compound & space group & method & colour CIELAB (L*) & colour CIELAB (a*) & colour CIELAB (b*) & colour CIELAB (C*) \\
\hline
CaLaPd$_{5}$Ga$_{2}$ & #123 & r²SCAN & 79 & -4 & 3 & 5 \\
RhPt$_{14}$Sb & #65 & r²SCAN & 88 & 1 & 5 & 5 \\